Simulation summary

Within r2SCAN+U+rVV10, MnCl2·2H2O (C2/m) is found to have a formation energy of -1.29 eV/atom. As measured, MnCl2·2H2O (C2/m) has a formation enthalpy of -261 kcal/mol for MnCl2(H2O)2 (298 K). Within r2SCAN, As1 Bi1 Ga1 In1 (P3m1) is found to have a lowest optical phonon at the zone centre (negative if imaginary) of 33.83 cm⁻¹.